DFT results

SmS2 (samarium disulfide) [#14] by DFT (PBEsol) → average Sm-site bond length (9 nearest neighbors) 2.908 Å